Calculated properties

| Formula | Symmetry | Theory | Result |
|---|---|---|---|
| MnNi5Al4 | P4/mmm | r2SCAN meta-GGA | hull distance 19 meV/atom; cohesive energy (E_coh) 4.67 eV per atom; N(EF) 0.45 per eV per atom; unenhanced Sommerfeld coefficient γ 10.7 mJ/(mol K²); crystallographic density Dx 6.39 g/cm^3 |
| Hf2Cu | C2/m | r2SCAN meta-GGA | hull distance 72 meV/atom; cohesive energy (E_coh) 5.62 eV per atom; N(EF) 0.81 per eV per atom; unenhanced Sommerfeld coefficient γ 5.76 mJ/(mol K²); crystallographic density Dx 12.42 g/cm^3; formation energy per atom including spin-orbit coupling -0.086 eV per atom |